DFT results

Formula, Space group, System, Functional, Remark, Result
Mn₃CoSi₄, R3, -, r²SCAN+DMFT at 600 K with a fixed double counting, -, "magnetic ions' share of the states at the poorer edge of the gap by DMFT, taken as 0 if there is no gap or a wide band sets it 0.00 %"
NaAlGe, P4/nmm, -, r²SCAN, -, interband onset 0.43 eV; sunlight absorbed by an opaque piece 61 %; daylight through a 10 nm film 34 %; width of hyperbolic range 0.07 eV; mean interband ε2 from 800 to 2500 nm 1.8
Tl₂HgO₂, P2₁/c, -, r²SCAN+rVV10, -, mean Bader basin volume (Tl) 26.9 Å³; mean Bader basin volume (Hg) 24.1 Å³; mean Bader basin volume (O) 13.9 Å³
Hf₂ZrVN₄, P6̄m2, -, PET-MAD-S 1.6 (machine-learned potential), -, volume 10.9 Å³ per atom
Mn₂AlCr₃S₈, R3̄m, -, r²SCAN, -, elastic constant (C11) 147 GPa; elastic constant (C12) 66.2 GPa; elastic constant (C13) 55.3 GPa; elastic constant (C33) 154 GPa; elastic constant (C44) 34.5 GPa; elastic constant (C14) 9.5 GPa
Y4N2S3, Pnnm, interstitial H, HSE06, -, transition level above valence band (+1/-1) 1.93 eV; transition level below conduction band (+1/-1) 0.19 eV
Bi₄SnTe₇, P3̄m1, 119Sn Mössbauer resonance, r²SCAN+rVV10, -, isomer shift against CaSnO3 or SnO2 (Sn) 3.52 mm/s; quadrupole splitting (Sn) -0.05 mm/s; field gradient Vzz (Sn) 0.56 ×10²¹ V/m²; field gradient's asymmetry (Sn) 0.00
magnesium pyrovanadate, C2/c, T = 300 K, r²SCAN, -, median free path (heat carriers) 9.4 nm; median speed (heat carriers) 2.7 km/s; median lifetime (heat carriers) 4.0 ps
AgNiSbS₃, P2₁2₁2₁, antisite Ag on the Ni sublattice, r²SCAN with HSE06 band edges, -, unpaired electrons (charge +1) 0.00; unpaired electrons (charge 0) 1; unpaired electrons (charge -1) 0.00
Ag₂F (011̄1) [P3̄m1]/Ba₂PdF₆ (100) [Cmce], -, -, r²SCAN+rVV10, this method failed a lab check: work of separation, work of separation 0.942 J/m²
ScTi₉N₉, P1̄, -, r²SCAN, -, shear modulus 171 GPa; Young's modulus 420 GPa
LaB₂C₂, I4/mcm, -, r²SCAN, -, "electrons per atom (filled shells, La 5d) 1.7; band centre from the Fermi level (filled shells, La 5d) -4.05 eV; electrons per atom (filled shells, La 4f) 0.2; band centre from the Fermi level (filled shells, La 4f) -2.54 eV; electrons per atom (filled shells, B 2p) 2.2; electrons per atom (filled shells, C 2p) 3.3"
Y₅Sn₃, P6₃/mcm, "neutral Sn vacancy defect, tin chemical potential at its upper limit", r²SCAN, -, unrelaxed formation energy 3.74 eV
Mg₄Rh₂In₃, C2/m, -, r²SCAN, -, field gradient Vzz (Rh) -2.99 ×10²¹ V/m²; field gradient's asymmetry (Rh) 0.81
ZnTe (110) [F4̄3m]/Gd₃GaO₆ (110) [Cmc2₁] heterojunction, -, -, r²SCAN+rVV10 with HSE06 band edges, 4f levels left out, valence offset (film less substrate) 2.27 eV; conduction offset (film less substrate) -1.02 eV
TiMnB₃, Cmcm, -, r²SCAN, -, nearest neighbours (B–B) 1.74 Å; nearest neighbours (Mn–B) 2.18 Å; nearest neighbours (Ti–B) 2.34 Å
BaY₂Te₄, Cmcm, T = 600 K, r²SCAN+rVV10, -, cubic forces at classical thermal displacements percent of harmonic 29; four phonon percent of heat carrying phonons scattering 29; tunnelling percent of conductivity 29
InAlS2, C2/m, at 300 K, r²SCAN+rVV10, -, lattice thermal conductivity within one 100 nm grain (a) 0.73 W/(m K); lattice thermal conductivity within one 100 nm grain (b) 3.8 W/(m K); lattice thermal conductivity within one 100 nm grain (c) 0.74 W/(m K)
WRu₃Al₂, -, "(110) slab, parent-cubic {110} orientation, with a thickness of about 8 Å", LDA, -, density of states within about 0.2 eV of the Fermi level 0.680 states/eV per atom
Mg₂Zn₅Te₇, Imm2, "neutral antisite Mg on the Te sublattice (site 4 of 4), pure-element reservoirs, 28-atom supercell", PET-OMat-S+D3(BJ) (machine-learned potential), -, formation energy 3.10 eV
YScCS, P63mc, -, PET-OMAD-S (machine-learned potential), -, elastic constant C44 88.50 GPa; Poisson's ratio (Hill average) 0.205; longitudinal speed of sound in a polycrystal 7.109 km/s; transverse speed of sound in a polycrystal 4.332 km/s; elastic Debye temperature 557.2 K
ordered GeSe₀.₅Te₀.₅, -, 2D sheet, sX-LDA, doubtful, ionization energy 4.41 eV
V₃₆C₂₃Cl, Pmm2, NM calculation, r²SCAN, -, density 6.04 g/cm³; cohesive energy 6.30 eV/atom; states at Fermi level 0.459 per eV per atom
BaFe₂Nb₂(PO₄)₆, P2₁/c, -, r²SCAN+U, -, "electrons per atom (filled shells, P 3p) 1.0; band centre from the valence band top (filled shells, P 3p) -5.29 eV; electrons per atom (filled shells, O 2p) 5.0; band centre from the valence band top (filled shells, O 2p) -3.08 eV"